Calculated properties

r2SCAN+U, from the elastic constants run on 3R-CuLaO2 finished: compressional wave speed in the polycrystal = 5.17 km s⁻¹, S-wave velocity V_S of the polycrystalline aggregate = 2.25 km s⁻¹, Debye characteristic temperature from elastic data = 278 K
r2SCAN, from the elastic constants run on Cd2Ge2AsP3 [C2, no. 5] finished: compressional wave speed in the polycrystal = 4.98 km s⁻¹, S-wave velocity V_S of the polycrystalline aggregate = 2.76 km s⁻¹, Debye characteristic temperature from elastic data = 318 K